First-principles data

* Be1 Cr1 Te3 Tl1 [P2_1/m, no. 11]: r2SCAN+rVV10 site-averaged Cr spin moment (incl. induced contributions) 3 μB